Calculated properties

Mg5PdIn2 (space group I4/mmm), +1% biaxial strain parallel to (001), zero out-of-plane strain by r2SCAN meta-GGA -> ⟨dNN⟩ 3.046 Å, shortest center-to-vertex distance in the Mg coordination polyhedron 3.046 Å, d_max from Mg to its first coordination shell 3.134 Å
Ag2SnSSe2 (space group Cmc21), +2.25% shear deformation between [010] and [100] by HSE06 hybrid DFT -> ⟨dNN⟩ 2.525 Å, shortest center-to-vertex distance in the Ag coordination polyhedron 2.604 Å, d_max from Ag to its first coordination shell 2.721 Å
VSnSe4 (space group C2/m), using the VPtSe4 cell parameters by rev-vdW-DF2 -> ⟨dNN⟩ 2.513 Å, mean Sn-site bond distance (CN = 6) 2.685 Å
Al2S2Se (space group Imm2), on the lattice of Ga2S2Se by r2SCAN meta-GGA -> ⟨dNN⟩ 2.303 Å, mean Al-site bond distance (CN = 4) 2.304 Å
Co2Al3 (space group P-3m1), using the Co2Ga3 cell parameters by r2SCAN meta-GGA -> ⟨dNN⟩ 2.404 Å, mean distance between the Al site and its first-shell neighbors 2.595 Å
Sc9In2GaN3 (space group P-3m1), using the Ti9In2GaN3 cell parameters by r2SCAN meta-GGA -> ⟨dNN⟩ 2.249 Å, mean Sc-site bond distance (CN = 2) 2.080 Å
Cu5In (space group C2/m), +3% biaxial strain parallel to (001), zero out-of-plane strain by r2SCAN meta-GGA -> ⟨dNN⟩ 2.604 Å, shortest center-to-vertex distance in the Cu coordination polyhedron 2.582 Å, d_max from Cu to its first coordination shell 3.041 Å
AuCuSnTe3 (space group P21/m), using the AgCuSnTe3 cell parameters by DFT (PBEsol) -> ⟨dNN⟩ 2.724 Å, mean Au-site bond distance (CN = 6) 2.867 Å